[PET-OMat-S (machine-learned potential)] magnesium mercury zinc telluride (Mg2Hg2ZnTe5) [R3m]: unit-cell volume (hexagonal axes, 30 atoms) = 1035 Å³
[r2SCAN+rVV10] CO [P2_13]: unit-cell volume = 160.6 Å³, number of atoms in the cell = 8, volume per atom = 20.08 Å³